First-principles data

With DFT-r2SCAN, we obtain for cubic Zr2C [Fd-3m, #227] a unit cell volume of 838.1 Å³ and a number of formula units Z of 16.